Q: What does MACE-MPA-0 (machine-learned potential) give for orthorhombic Ni2AgIn3 [No. 65]?
A: The lowest Γ-point phonon frequency excluding acoustic modes (imaginary reported as negative) is 55.19 1/cm.